Computed values

formula & space group & case & functional & r2SCAN electronic specific heat coefficient γ, including any spin-orbit correction [mJ/(mol K²)] \\
\hline
YMg$_4$Zr$_4$ intermetallic & I4/mmm, #139 & spin-orbit: if heavy & r2SCAN with the coupling to phonons & 32.21 \\